## ScPd5Al4 (P4/mmm)
r2SCAN+SOC results
cell volume (Z = 1): 149.0 Å³